Calculated properties

- CrAu<sub>2</sub>Pd (P4/mmm): r2SCAN V/N 16.2 Å³/atom